First-principles data

Formula, Space group, System, Method, Result
tetragonal As3 Ca4 F2 Sr2, "I4/mmm, tetragonal", -, DFT (r2SCAN), As 4s electron count per atom (filled states) 1.8; band center ε_4s − EF of occupied As states -11.41 eV; As 4p electron count per atom (filled states) 5.0; band center ε_4p − EF of occupied As states -3.36 eV; F 2p electron count per atom (filled states) 5.8; band center ε_2p − EF of occupied F states -9.40 eV
(11-20) hexagonal C1 N2 V1 W2 surface, "P-6m2, hexagonal", 8.5 Å slab, r2SCAN+SOC, work function φ 4.73 eV